crystal & symmetry & functional & result \\
\hline
PuPbF$_6$ & R-3m & DFT (r2SCAN) & magnetisation μ$_{0M}$ 0.24 T \\
LaMn4P12 & Im-3 & DFT (r2SCAN) & magnetisation μ$_{0M}$ 0.23 T; spin polarization P at the Fermi energy -98 % \\